compound	system	theory	longest center-to-vertex distance in the Mg coordination polyhedron [Å]	mean ε_trans [%]
wurtz-stannite Cu₂MgSiSe₄	+1.2% [010] uniaxial strain	r2SCAN	2.606	-0.366